compound, space group, case, theory, result
cubic zirconium oxide sulfide, -, -, DFT (r2SCAN), field gradient Vzz (Zr) 5.95 ×10²¹ V/m²; field gradient's asymmetry (Zr) 0.00; quadrupole coupling size (Zr) 25.3 MHz; highest NQR line (Zr) 7.60 MHz; field gradient Vzz (O) -2.51 ×10²¹ V/m²; field gradient's asymmetry (O) 0.00
Hf2Ti3Rh, "R-3m, no. 166", "substitutional ruthenium on the rhodium site, 1 out of 4", vdW-DF2, substitution energy 0.33 eV